| formula | space group | theory | remark | result | expt. |
|---|---|---|---|---|---|
| tetragonal Al2CaCu2 | P4/nmm, tetragonal | r²SCAN | - | resistivity × MFP, worst axis 20.3 ×10⁻¹⁶ Ω m² | - |
| Fm-3m Pt(100) on top of C2/m Ga2O3(100), fit 2 | - | r2SCAN+rVV10 with HSE06 band edges | this method failed a lab check: a barrier's change between two metals on one substrate | ΦBn 0.949 eV; ΦBp 3.22 eV | Pt on Ga2O3 (β): Schottky barrier for electrons = 1.04 eV (298 K, Pt/Au contact on bulk crystal) |
| tetragonal AlB2Mn2 | P4/mbm, tetragonal | r²SCAN | - | real permittivity ε′ at 633 nm 10; Im(ε) at 633 nm 23 | - |
| monoclinic Ca2Na3O6W | C2/m, monoclinic | r2SCAN+U | - | largest local spin moment inside an integration sphere 0.44 Bohr magnetons | - |